{"formula": "AlGa₂B₃N₆", "sg": "Cm", "xc": "r2SCAN", "unit cell volume [Å³]": 203.7, "number of formula units Z": 2, "volume per atom [Å³]": 8.486}
{"formula": "La₂YTi₃O₉", "sg": "P4/mmm", "xc": "PBE", "unit cell volume (15 atoms) [Å³]": 182.1}
{"formula": "CSi₂O₆", "sg": "C222", "xc": "MACE-MPA-0 (machine-learned potential)", "unit cell volume (18 atoms) [Å³]": 212.9}
{"formula": "Au2GeSb", "sg": "R-3m", "xc": "MS-B86bl", "unit cell volume (hexagonal axes) [Å³]": 249.2, "number of formula units Z": 3}